Calculated properties

RhLuPo [F-43m] by r²SCAN => volume of the conventional unit cell 281.6 Å³, number of formula units Z 4
Au5Co [P4/mmm] by r²SCAN => volume of the conventional unit cell 99.72 Å³, number of atoms in the cell 6
AlZn2BiTe2 [P3m1] by r2SCAN+rVV10 => unit cell volume 176.3 Å³, number of atoms in the cell 6
In3Ni8MgN2 [P2/m] by revTPSS => cell volume (28 atoms) 338.8 Å³